Computed values

Compound; Symmetry; Method; ΔE_ads of undissociated H2O at the r²SCAN level [eV]
(10-10)-oriented trigonal Cu7Si2 surface; P-3m1; DFT-r2SCAN; -0.37